formula, space group, functional, remark, result
monoclinic Ca2Si5N8, Cc, HSE06, -, magnetic moment 0.00 μB per formula unit
orthorhombic LiCaBi, Pnma, HSE06, -, magnetic moment 0.00 μB per formula unit
D03 TbMg3, -, r²SCAN, 4f moments left out, total magnetic moment 0.00 μB/formula unit
tetragonal V4Mo3Co, P4/mmm, LDA, -, total magnetic moment per formula unit 0.00 μB
CrNi6As, P4/mmm, MVS, "doubtful: the cells may be in different spin or electronic states, so their differences needn't come from the stated change; another spin order may be lower", net moment 6.28 μB/formula unit
trigonal barium cobalt tantalate (Ba3CoTa2O9), P-3m1, r²SCAN, the magnetic order is undecided, total spin moment per formula unit 0.00 μB
AcAuHg, P-6m2, PBE, -, net moment 0.00 μB/formula unit
hexagonal caesium auride oxide (Cs3AuO), P6_3/mmc, r²SCANh, -, magnetic moment 0.00 μB/formula unit
AcSc7In8F48, P-1, r²SCAN0, -, total spin moment per formula unit 0.00 μB
monoclinic Ba2Mg2Ag, C2/c, r²SCAN, -, net moment per formula unit 0.69 μB
monoclinic NiSiSb, P2_1/c, r²SCAN, -, magnetic moment per formula unit 0.00 μB
Cu3Au-type MnNi3, -, optB88-vdW, -, net magnetisation per formula unit 4.71 Bohr magnetons